* Rb2PaNp3O12 in P-1: r²SCAN+U calculated smallest direct gap 1.93 eV, calculated Eg (with SOC) 1.49 eV